BaO6OsSc (No. 149) / DFT-r2SCAN / 400–700 nm absorption cross section per volume of a sphere in water in the small-particle limit 6.3 μm²/μm³ / 700–1350 nm absorption cross section per volume of a sphere in water in the small-particle limit 0.03 μm²/μm³
Ge3Pd2Y2 (No. 63) / DFT-r2SCAN / 400–700 nm absorption cross section per volume of a sphere in water in the small-particle limit 13 μm²/μm³ / 700–1350 nm absorption cross section per volume of a sphere in water in the small-particle limit 5.6 μm²/μm³
Ir3ZnGa2 (P4/mmm) / DFT-r2SCAN / 400–700 nm absorption cross section per volume of a sphere in water in the small-particle limit 16 μm²/μm³ / 700–1350 nm absorption cross section per volume of a sphere in water in the small-particle limit 8.1 μm²/μm³
Ga2Rh3Sc (No. 164) / DFT-r2SCAN / 400–700 nm absorption cross section per volume of a sphere in water in the small-particle limit 14 μm²/μm³ / 700–1350 nm absorption cross section per volume of a sphere in water in the small-particle limit 5.5 μm²/μm³
OScY3 (No. 221) / DFT-r2SCAN / 400–700 nm absorption cross section per volume of a sphere in water in the small-particle limit 24 μm²/μm³ / 700–1350 nm absorption cross section per volume of a sphere in water in the small-particle limit 7.4 μm²/μm³
Au3Cu2Pd4 (No. 12) / DFT-r2SCAN / 400–700 nm absorption cross section per volume of a sphere in water in the small-particle limit 20 μm²/μm³ / 700–1350 nm absorption cross section per volume of a sphere in water in the small-particle limit 4.4 μm²/μm³
BaCa6Mg6 (No. 71) / DFT-r2SCAN / 400–700 nm absorption cross section per volume of a sphere in water in the small-particle limit 46 μm²/μm³ / 700–1350 nm absorption cross section per volume of a sphere in water in the small-particle limit 3.9 μm²/μm³
Ti2FeCo (P4/mmm) / DFT-r2SCAN / 400–700 nm absorption cross section per volume of a sphere in water in the small-particle limit 9.2 μm²/μm³ / 700–1350 nm absorption cross section per volume of a sphere in water in the small-particle limit 4.7 μm²/μm³
TbNiB4 (I4/mmm) / DFT-r2SCAN / 400–700 nm absorption cross section per volume of a sphere in water in the small-particle limit 18 μm²/μm³ / 700–1350 nm absorption cross section per volume of a sphere in water in the small-particle limit 6.0 μm²/μm³
SrAu2Sn3 (C2/m) / DFT-r2SCAN / 400–700 nm absorption cross section per volume of a sphere in water in the small-particle limit 15 μm²/μm³ / 700–1350 nm absorption cross section per volume of a sphere in water in the small-particle limit 4.8 μm²/μm³
AgAl4Au3Y2 (No. 115) / DFT-r2SCAN / 400–700 nm absorption cross section per volume of a sphere in water in the small-particle limit 24 μm²/μm³ / 700–1350 nm absorption cross section per volume of a sphere in water in the small-particle limit 5.9 μm²/μm³
MgPd6As4 (P-6m2) / DFT-r2SCAN / 400–700 nm absorption cross section per volume of a sphere in water in the small-particle limit 19 μm²/μm³ / 700–1350 nm absorption cross section per volume of a sphere in water in the small-particle limit 5.6 μm²/μm³
InTeS2 (R-3m) / r2SCAN+rVV10 / 400–700 nm absorption cross section per volume of a sphere in water in the small-particle limit 20 μm²/μm³ / 700–1350 nm absorption cross section per volume of a sphere in water in the small-particle limit 11 μm²/μm³
Ag2AuCa (No. 63) / DFT-r2SCAN / 400–700 nm absorption cross section per volume of a sphere in water in the small-particle limit 29 μm²/μm³ / 700–1350 nm absorption cross section per volume of a sphere in water in the small-particle limit 3.9 μm²/μm³
PtCu5 (C2/m) / DFT-r2SCAN / 400–700 nm absorption cross section per volume of a sphere in water in the small-particle limit 20 μm²/μm³ / 700–1350 nm absorption cross section per volume of a sphere in water in the small-particle limit 4.2 μm²/μm³
Mg2Ir5SnB2 (P4/mbm) / DFT-r2SCAN / 400–700 nm absorption cross section per volume of a sphere in water in the small-particle limit 14 μm²/μm³ / 700–1350 nm absorption cross section per volume of a sphere in water in the small-particle limit 6.9 μm²/μm³
Ge6Ru7Ti4 (No. 229) / DFT-r2SCAN / 400–700 nm absorption cross section per volume of a sphere in water in the small-particle limit 9.7 μm²/μm³ / 700–1350 nm absorption cross section per volume of a sphere in water in the small-particle limit 2.4 μm²/μm³
Mo3Ni2Pt4 (No. 12) / DFT-r2SCAN / 400–700 nm absorption cross section per volume of a sphere in water in the small-particle limit 7.5 μm²/μm³ / 700–1350 nm absorption cross section per volume of a sphere in water in the small-particle limit 2.9 μm²/μm³
Ag3FeSc4 (No. 123) / DFT-r2SCAN / 400–700 nm absorption cross section per volume of a sphere in water in the small-particle limit 25 μm²/μm³ / 700–1350 nm absorption cross section per volume of a sphere in water in the small-particle limit 9.2 μm²/μm³
Hf2NPtTi (No. 123) / DFT-r2SCAN / 400–700 nm absorption cross section per volume of a sphere in water in the small-particle limit 15 μm²/μm³ / 700–1350 nm absorption cross section per volume of a sphere in water in the small-particle limit 5.0 μm²/μm³
Cu2S4Ti (No. 74) / DFT-r2SCAN / 400–700 nm absorption cross section per volume of a sphere in water in the small-particle limit 22 μm²/μm³ / 700–1350 nm absorption cross section per volume of a sphere in water in the small-particle limit 7.1 μm²/μm³
HfIn5Pd6 (No. 65) / DFT-r2SCAN / 400–700 nm absorption cross section per volume of a sphere in water in the small-particle limit 19 μm²/μm³ / 700–1350 nm absorption cross section per volume of a sphere in water in the small-particle limit 5.8 μm²/μm³
CoCuPd2 (No. 166) / DFT-r2SCAN / 400–700 nm absorption cross section per volume of a sphere in water in the small-particle limit 15 μm²/μm³ / 700–1350 nm absorption cross section per volume of a sphere in water in the small-particle limit 3.8 μm²/μm³
CoFeGa2Rh4 (No. 123) / DFT-r2SCAN / 400–700 nm absorption cross section per volume of a sphere in water in the small-particle limit 11 μm²/μm³ / 700–1350 nm absorption cross section per volume of a sphere in water in the small-particle limit 3.6 μm²/μm³